ScTeSe [Cm] was studied in DFT (PBEsol), where its unit-cell volume equals 312.7 Å³ and its number of formula units Z equals 4.

Within DFT (r2SCAN), La₄Ni₃O₉ [Immm, #71] is found to have a unit-cell volume (32 atoms) of 410.2 Å³.

Within DFT (LDA), GaAl2As3 [P3m1] is found to have a unit-cell volume of 268.4 Å³ and a number of atoms in the cell of 12.

Within DFT (PBEsol), Ca2IrRhN2 [Pmmm] is found to have a unit-cell volume (6 atoms) of 94.39 Å³.

Within DFT (r2SCAN), ZnHgO₂ [R3̄m, #166] is found to have a unit-cell volume (hexagonal axes) of 161.4 Å³ and a number of formula units Z of 3.

Within DFT (LDA), SrZnBiH [P3m1, #156] is found to have a unit-cell volume of 83.43 Å³, a number of formula units Z of 1 and a volume per atom of 20.86 Å³.

Fe₂Au₅Si [Pbam, #55] was studied in r2SCAN+rVV10 (remark: not the ground state), where its unit-cell volume (Z = 2) equals 253.7 Å³.

Within hybrid DFT (HSE06), Ca₄Te₃O [Pm3̄m, #221] is found to have a unit-cell volume (Z = 1) of 231.4 Å³.

Within HSE12, Ti₃Rh₆SnGe₂ [Immm, #71] is found to have a unit-cell volume (24 atoms) of 343.3 Å³ and a volume per atom of 14.30 Å³.

Within DFT (r2SCAN), TaW₄N₅ [Amm2, #38] is found to have a unit-cell volume (Z = 2) of 205.9 Å³.

Within r2SCAN+D3, MgF₂·5H₂O [C2/c, #15] is found to have a unit-cell volume of 544.3 Å³ and a number of atoms in the cell of 72.

Within r2SCAN+U, Bi₂NiO₄ [P4/ncc, #130] is found to have a unit-cell volume (28 atoms) of 409.1 Å³.

Ta₃NbC₂ [Pm, #6] was studied in N12, where its unit-cell volume equals 81.28 Å³ and its number of formula units Z equals 1.

Zr₂RuPd [Fm3̄m, #225] was studied in WC, where its unit-cell volume (16 atoms) equals 280.6 Å³.

ZrAl₄C₄ [P3̄m1, #164] was studied in DFT (r2SCAN), where its unit-cell volume equals 106.1 Å³ and its number of atoms in the cell equals 9.

Within r2SCAN+D3(BJ), Ca2AsPS6 [R3] is found to have a unit-cell volume (hexagonal axes) of 724.6 Å³ and a number of formula units Z of 3.

CaZnGa₂Al [I4̄m2, #119] was studied in DFT (PBEsol), where its unit-cell volume (Z = 2) equals 187.7 Å³.

Pb₇Bi₄Se₁₃ [C2/m, #12] was studied in r2SCANh, where its unit-cell volume (Z = 2) equals 1426 Å³ and its volume per atom equals 29.71 Å³.

Within r2SCAN+rVV10, Ho5Sb4Se [I4/m] is found to have a unit-cell volume of 553.2 Å³, a number of atoms in the cell of 20 and a volume per atom of 27.66 Å³.

Within r2SCAN+rVV10, BaCaMgTe₃ [C2/m, #12] is found to have a unit-cell volume (24 atoms) of 824.6 Å³.

Cd₃BeTe₄ [P4̄3m, #215] was studied in r2SCAN+rVV10, where its unit-cell volume (Z = 1) equals 249.8 Å³.

LaAlZrO₅ [C2, #5] was studied in DFT (r2SCAN), where its unit-cell volume (160 atoms) equals 1842 Å³.

Within DFT (LDA), CuGePS [R3m] is found to have a unit-cell volume (hexagonal axes, 12 atoms) of 217.9 Å³.

Within SevenNet-l3i5 (machine-learned potential), Sr₄Cu₄SbAs₃ [I4mm, #107] is found to have a unit-cell volume of 566.7 Å³ and a number of formula units Z of 2.

Within DFT (PBEsol), MnPdCoNi₅ [Amm2, #38] is found to have a unit-cell volume (Z = 2) of 180.3 Å³.

Pb2ZrTiO6 [P4/mmm] was studied in DFT (PBEsol), where its unit-cell volume equals 131.0 Å³, its number of atoms in the cell equals 10 and its volume per atom equals 13.10 Å³.

SrBiO₂Cl [Cmcm, #63] was studied in r2SCAN+rVV10, where its unit-cell volume equals 391.0 Å³ and its number of atoms in the cell equals 20.

Within optB88-vdW, bismuth(III) selenide [P3̄m1, #164] is found to have a unit-cell volume (Z = 1) of 154.4 Å³.

Y₇Ta₃O₁₈ [P1̄, #2] was studied in DFT (r2SCAN), where its unit-cell volume equals 714.6 Å³ and its number of formula units Z equals 2.

Within PET-OMat-S (machine-learned potential), Co2Zn2Ga [P4/mbm] is found to have a unit-cell volume of 134.5 Å³ and a number of formula units Z of 2.

GaAlN₂ [P3m1, #156] was studied in optB86b-vdW, where its unit-cell volume equals 44.21 Å³, its number of formula units Z equals 1 and its volume per atom equals 11.05 Å³.

Within DFT (r2SCAN), orthorhombic perovskite lanthanum indate is found to have a unit-cell volume of 281.6 Å³, a number of atoms in the cell of 20 and a volume per atom of 14.08 Å³.